Computed values

Compound & Symmetry & Method & Result \\
\hline
double perovskite Ba$_{2}$LuSbO$_{6}$ & - & r²SCAN, with polar phonons by Feynman's polaron & mass of the electrons' large polaron 0.538 mₑ; mass of the holes' large polaron 10.187 mₑ \\
ordered Hg$_{0.25}$Zn$_{0.75}$Se & No. 215 & r²SCAN, with polar phonons by Feynman's polaron & mass of the electrons' large polaron 0.096 mₑ; mass of the holes' large polaron 1.009 mₑ \\
Na$_{2}$PbSe$_{2}$ & No. 164 & r²SCAN+rVV10, with polar phonons by Feynman's polaron & mass of the electrons' large polaron 0.418 mₑ; mass of the holes' large polaron 1.666 mₑ \\
O3-NaScO$_{2}$ & No. 166 & r²SCAN & mass of the electrons' large polaron 2.324 mₑ; Fröhlich coupling α of the electrons 3.16; binding of the electrons' large polaron 253.7 meV; Fröhlich coupling α of the holes 3.63; binding of the holes' large polaron 290.2 meV \\
Be$_{2}$GeSe$_{4}$ & No. 82 & r²SCAN+rVV10, with polar phonons by Feynman's polaron & mass of the electrons' large polaron 0.443 mₑ \\
AlTaO4 & I41md & r²SCAN, with polar phonons by Feynman's polaron & mass of the electrons' large polaron 2.639 mₑ; mass of the holes' large polaron 3.787 mₑ \\
RbF & No. 216 & r²SCAN, with polar phonons by Feynman's polaron & mass of the electrons' large polaron 1.881 mₑ \\
inverse spinel Mg$_{2}$SnO$_{4}$ & No. 74 & r²SCAN, with polar phonons by Feynman's polaron & mass of the electrons' large polaron 0.428 mₑ \\
HfS$_{2}$ & No. 166 & r²SCAN, with polar phonons by Feynman's polaron & mass of the electrons' large polaron 0.743 mₑ \\
ZnPtO$_{3}$ & No. 148 & r²SCAN, with polar phonons by Feynman's polaron & mass of the electrons' large polaron 1.569 mₑ; mass of the holes' large polaron 2.224 mₑ \\
Li$_{2}$CdTeI$_{2}$ & No. 44 & r²SCAN+rVV10, with polar phonons by Feynman's polaron & mass of the electrons' large polaron 0.367 mₑ; mass of the holes' large polaron 1.440 mₑ \\
KMgP & No. 129 & r²SCAN+rVV10 & mass of the electrons' large polaron 0.277 mₑ; Fröhlich coupling α of the electrons 0.86; binding of the electrons' large polaron 30.0 meV; Fröhlich coupling α of the holes 2.01; binding of the holes' large polaron 70.2 meV; mean energy of the longitudinal polar phonons 35 meV \\
Zn2SnSe4 & I-4 & r²SCAN+rVV10, with polar phonons by Feynman's polaron & mass of the electrons' large polaron 0.161 mₑ \\
Be2BrF3 & C2 & r²SCAN, with polar phonons by Feynman's polaron & mass of the electrons' large polaron 0.751 mₑ \\
CaY$_{2}$Te$_{4}$ & No. 10 & r²SCAN+rVV10, with polar phonons by Feynman's polaron & mass of the electrons' large polaron 0.470 mₑ \\
NaZnF$_{3}$ & No. 161 & r²SCAN, with polar phonons by Feynman's polaron & mass of the electrons' large polaron 1.190 mₑ \\